Within r2SCAN, tetragonal SrScIn$_{2}$ in P4/mmm, #123 is found to have a Bader volume averaged over Sc sites of 16.5 Å3, a Bader volume averaged over Sr sites of 19.1 Å3 and a Bader volume averaged over In sites of 36.5 Å3.

monoclinic NiGa$_{2}$MoO$_{6}$ in C2/c, #15 was studied in r2SCAN+U, where its effective mass of electrons equals 14.00 m_e.

VNbCSn in P-6m2 was studied in SevenNet-l3i5 (machine-learned potential), where its lowest zone-centre optic mode frequency (negative when imaginary) equals 49.62 1/cm.

Within r2SCAN, C$_{Al}$-O$_{i}$ in α-Al$_{2}$O$_{3}$ in R$\bar{3}$c, #167 (remark: C_Al–O_i(-7) is lower with its parts further apart; the host may rearrange around C_Al–O_i(-7); some electrons of C_Al–O_i(-7) may be the host's own; C_Al–O_i(-7) may not be converged) is found to have a metastable (6-/7-) charge transition level above the VBM of 6.63 eV.

Within r2SCAN with HSE06 band edges, a Ni$_{Ti}$ center in monoclinic PbTiO$_{3}$ in C2/c, #15 (4e (0, 0.7, 0.25), under optimal growth conditions for forming this defect) (remark: further charges may be stable) is found to have an energy of formation for net charge 0 with the electron chemical potential at the VBM of 1.12 eV and an energy of formation for net charge -1 with the electron chemical potential at the VBM of 2.68 eV.

Ba2Ga3Al4Sn in P-4m2 was studied in r2SCAN, where its calculated E$_{g}$ (with SOC) equals 0.00 eV.

Within r2SCAN+rVV10, orthorhombic RbDy$_{2}$CuSe$_{4}$ in Cmcm, #63 (at 300 kelvin) is found to have a κ$_{ph}$ ∥ a of 3.2 W/(m K), a κ$_{L}$ along b of 1.7 W/(m K) and a lattice thermal conductivity κ$_{l}$ in the c direction of 1.7 W/(m K).

Within r2SCAN, the (031) surface of Lu2Zr2O7 in Amm2 is found to have a surface energy per unit area of 0.92 J/m².